{"compound": "cubic MoNb₆Sn", "space_group": "Pm-3", "method": "PBEsol+DMFT", "largest persistent d-electron local moment in the paramagnet [Bohr magnetons]": 0.112, "largest equal-time local magnetic moment of any d shell [Bohr magnetons]": 1.790}
{"compound": "orthorhombic AuBiMg₄", "space_group": "Pmc2₁", "method": "r2SCAN meta-GGA", "enthalpy of formation [eV atom⁻¹]": -0.36}